formula  symmetry  theory  result
In₂AlTe₄  #121  DFT-PBEsol  volume of the conventional unit cell 474.3 Å³; number of atoms in the cell 14; volume per atom 33.88 Å³
Dy₃LaCo₂Al₆  #194  DFT-PBE  volume of the conventional unit cell (Z = 2) 499.2 Å³